Calculated properties

Nb2CrSi6 (C222) by DFT-r2SCAN => elastic stiffness constant C11 372 GPa, elastic stiffness constant C12 61.6 GPa, elastic stiffness constant C13 58.7 GPa, elastic stiffness constant C22 321 GPa, elastic stiffness constant C23 94.8 GPa, elastic stiffness constant C33 419 GPa
SrCdF4 (#88) by DFT-HSE06 => theoretical E_gap 6.44 eV
CmH2Br (#166) by r2SCAN+rVV10 => formation energy relative to the convex hull 0.0 meV/atom, cohesion energy 3.74 eV/atom, mass per unit volume 8.27 g/cc, net magnetic moment 0.00 μB per formula unit, heat of formation with spin-orbit effects included -1.152 eV/atom
amorphous Ca50Si50 oxynitride with 48% N by r2SCAN+rVV10 (remark: a learned potential made the glass) => mass density ρm 2.993 g/cc, Young's modulus 107.478 GPa, mean coordination of the cations 5.022, average distance between bonded atoms 2.145 angstrom, formation energy per atom -2.284 eV/atom
Ti4Mo2Tc3 (#164) by DFT-r2SCAN => theoretical E_gap 0.00 eV
C12H22CaO14 (C2), holes by r2SCAN with spin–orbit coupling (remark: The holes are so heavy that they may hop rather than move in bands, which the calculation assumes) => thermoelectric power (TEP) at 900 K with doping of 1e+18 per cubic centimetre 814 uV/K, thermoelectric power (TEP) at 900 K with doping of 1e+19 per cubic centimetre 616 uV/K, thermoelectric power (TEP) at 900 K with doping of 1e+20 per cubic centimetre 418 uV/K, thermoelectric power (TEP) at 900 K with doping of 1e+21 per cubic centimetre 226 uV/K
Pb5Se4Te (#160), with the lattice vectors of Hg5Se4Te by DFT-HSE06 => theoretical direct band gap 0.683 eV
Ca2MnO4 (I41/acd), at 300 K by r2SCAN+U => 3rd-order/2nd-order force ratio in percent for thermal displacements with classical statistics 13, 4ph percentage of the scattering rate of heat-carrying modes 18, coherence contribution to lattice thermal conductivity in percent 22
hafnium triselenide (#11), p-type transport by r2SCAN with spin–orbit coupling (remark: The undoped crystal's own electrons and holes change the coefficient by 10 μV/K or more up to 10¹⁹ per cm³ at 600 K and up to 10²⁰ at 900 K, and the second set's often at heavier doping and lower temperature too. Those values, of which some even have their sign reversed, hang on the gap, and on giving electrons and holes the same relaxation time. r2SCAN usually makes a gap too narrow. HSE06 gives these bands a gap of 0.79 eV) => highest power factor normalised by the relaxation time at 300 K 7.1 ×10¹⁰ W/(m K² s), highest power factor normalised by the relaxation time at 600 K 16 ×10¹⁰ W/(m K² s), highest power factor normalised by the relaxation time at 900 K 29 ×10¹⁰ W/(m K² s)
Bi2WO4(TeO3)2 (C2/c) by r2SCAN+rVV10 => elastic stiffness constant C11 96.6 GPa, elastic stiffness constant C12 34.5 GPa, elastic stiffness constant C13 48.0 GPa, elastic stiffness constant C22 93.5 GPa, elastic stiffness constant C23 39.6 GPa, elastic stiffness constant C33 146 GPa
BaCuTe2 (#129) by DFT-HSE06 => theoretical E_gap 0.00 eV
tricalcium tungstate (#148) by DFT-r2SCAN => modulus of rigidity (G) 52.7 GPa, Young's modulus 138 GPa, Poisson's ratio (μ) 0.31, mass per unit volume 4.79 g/cc, bulk modulus (K) 118 GPa, universal anisotropy index A^U 0.25
MgY2 (#123), Ca_Y (13-fold site), site fraction 1/16 by DFT-PBEsol => substitution energy E_sub 0.26 eV
La3Pt2Zn9 (#71) by DFT-r2SCAN => CIELAB lightness L* 81, a* (CIELAB colour) 1, b* coordinate in CIELAB colour space 2, metric chroma C*ab 2
Sc4CSe2S (P2/m) by DFT-r2SCAN => plasma energy ħω_p 3.03 eV, rms Fermi velocity ⟨v_F²⟩^(1/2) 4.22 ×10⁵ m/s, electrical resistivity times electron MFP 24.1 ×10⁻¹⁶ Ω m², minimum plasma energy ħω_p 2.46 eV, largest principal plasma frequency 3.39 eV, product of bulk resistivity and mean free path (ρ0λ) along the optimal axis 19.7 ×10⁻¹⁶ Ω m²
Y2Mn2B2C (#12) by r2SCAN with spin–orbit coupling => magnetic anisotropy constant K 0.91 MJ/m³, magnetic anisotropy energy (MAE) 0.28 meV per magnetic atom, anisotropy field Ba 5.6 T, κ (magnetic hardness) 2.61, theoretical limit of the magnetic energy product (BH)_max 33 kJ/m³, net spin magnetization 0.41 T